Simulation summary

Fr2UTe4 (space group I4/mmm, no. 139) was studied in hybrid DFT (HSE06), where its calculated spin-resolved band gap (one channel) equals 1.69 eV.